C₈H₁₆CuN₂O₅ (Pmmn, orthorhombic); HSE06 hybrid DFT; largest sphere-integrated Cu moment magnitude: 0.72 Bohr magnetons
TlMgVCl₆ (C2/c, monoclinic); HSE06 hybrid DFT; largest sphere-integrated V moment magnitude: 1.75 Bohr magnetons
Fe₆OF₁₁ (P1, triclinic); HSE06 hybrid DFT; largest sphere-integrated Fe moment magnitude: 3.88 Bohr magnetons; largest sphere-integrated O moment magnitude: 0.24 Bohr magnetons
Na₆SbF₁₂ (R3̄, rhombohedral); HSE06 hybrid DFT; largest sphere-integrated F moment magnitude: 0.17 Bohr magnetons
Cs₂LiHg₃F₁₂ (R3̄, rhombohedral); HSE06 hybrid DFT; largest sphere-integrated Hg moment magnitude: 0.35 Bohr magnetons; largest sphere-integrated F moment magnitude: 0.18 Bohr magnetons
Cs₂Pa₃OsO₁₂ (R3̄m, rhombohedral); HSE06 hybrid DFT; largest sphere-integrated Os moment magnitude: 0.42 Bohr magnetons
FePO₄·2H₂O (P2₁/c, monoclinic); HSE06 hybrid DFT; largest sphere-integrated Fe moment magnitude: 4.10 Bohr magnetons
V5W3O20 (P-1); HSE06 hybrid DFT; largest sphere-integrated V moment magnitude: 0.70 Bohr magnetons; largest sphere-integrated O moment magnitude: 0.11 Bohr magnetons